[PBEsol+DMFT] WRu4Al3 in I4/mmm, -2.25% uniaxial strain along [100]: γ = 5.568 mJ/(mol K²)
[PBEsol+DMFT] TiIr4 in I4/m: γ = 7.790 mJ/(mol K²)
[r²SCAN] CaZrLa metallic glass (atomic ratio Ca:Zr:La = 70:20:10) (remark: a learned potential made the glass; the alloy has partly unmixed; some cells are partly ordered): vibrational entropy (300 K) = 5.29 k_B per atom, energy of zero-point motion = 20.5 meV atom⁻¹
[r²SCAN] Sc3CrPd12 in P4/mmm: E_hull = 7 meV atom⁻¹, cohesion energy = 4.73 eV per atom, N(E_F) = 0.71 per eV per atom, bare electronic specific heat coefficient γ = 26.6 mJ/(mol K²), density = 9.82 g/cm^3
[r²SCAN] MgZr2Ni9 in P4/mmm: E_hull = 50 meV atom⁻¹, cohesion energy = 4.87 eV per atom, N(E_F) = 0.39 per eV per atom, bare electronic specific heat coefficient γ = 11.0 mJ/(mol K²), density = 8.17 g/cm^3
[PBEsol+DMFT] Ti2Fe4AlGa in Pmma, 2 + 2 superlattice: γ = 28.320 mJ/(mol K²)
[PBEsol+DMFT] FeCo4 in P-3m1, (0001) surface, 20.2 Å film: γ = 65.05 mJ/(mol K²)
[r2SCAN+DMFT at 600 K with a fixed double counting] Cr3Co2SiC in Fd-3m, double counting: fixed, bands: r2scan, kelvin: 600: spectral weight on magnetic ions normalised to the total at the poorer edge of the DMFT energy gap, assigned 0 if there is no gap or a broad band sets it = 0.00 %, electronic heat capacity coefficient by DMFT = 40.6 mJ/(mol K²)
[r²SCAN] TiTa2Mo6 in P-31m: E_hull = 60 meV atom⁻¹, cohesion energy = 6.16 eV per atom, N(E_F) = 0.64 per eV per atom, bare electronic specific heat coefficient γ = 13.68 mJ/(mol K²), density = 11.28 g/cm^3, heat of formation with spin-orbit effects included = -0.118 eV per atom
[PBEsol+DMFT] tetragonal SRO (SrRuO3) in I4/mcm, -2% uniaxial strain along [001]: γ = 34.070 mJ/(mol K²); vs expt.: unstrained SrRuO3 (Pnma): Sommerfeld coefficient = 33 mJ/(mol K²)
[PET-OMAD-S (machine-learned potential)] MgSiO3 in R32: standard entropy at 298.15 K = 55.05 J/(mol K); vs expt.: MgSiO3 (I): standard entropy = 67.77 J/(mol K) (298.15 K)
[r²SCAN] Ba5Re3O15Cl in P63cm: lattice vibrational entropy at 50 K = 86 J/(mol K), lattice vibrational entropy at 100 K = 233 J/(mol K), lattice vibrational entropy at 200 K = 463 J/(mol K), lattice vibrational entropy at 298 K = 638 J/(mol K), lattice vibrational entropy at 600 K = 998 J/(mol K), lattice vibrational entropy at 1000 K = 1291 J/(mol K)
[r²SCAN] β-germanium nitride (Ge3N4) in P63/m: V(300 K) = 12.41 A^3/atom, density at 300 K = 5.24 g/cm^3, static bulk modulus = 199 GPa, volumetric elastic modulus at 0 K = 194 GPa, volumetric elastic modulus at 300 K = 194 GPa, heat capacity C_p at 300 K = 115.5 J/(mol K); vs expt.: bulk modulus = 218 GPa (β); Ge3N4 (rhombohedral, R-3): density = 5.25 g/cm³ (pycnometry)
[r²SCAN] Yb3InC in Pm-3m: cohesion energy = 3.58 eV per atom, N(E_F) = 2.33 per eV per atom, bare electronic specific heat coefficient γ = 27.50 mJ/(mol K²), density = 9.19 g/cm^3, heat of formation with spin-orbit effects included = -0.433 eV per atom
[r²SCAN] Y3AlO6 in Cmc21: heat capacity at 50 K and constant volume = 21 J/(mol K), heat capacity at 100 K and constant volume = 71 J/(mol K), heat capacity at 200 K and constant volume = 149 J/(mol K), heat capacity at 298 K and constant volume = 189 J/(mol K), heat capacity at 600 K and constant volume = 231 J/(mol K), heat capacity at 1000 K and constant volume = 242 J/(mol K)
[PBEsol+DMFT] RhCoZnSn(1 1 0) in F-43m, 6.4 Å film: γ = 21.560 mJ/(mol K²)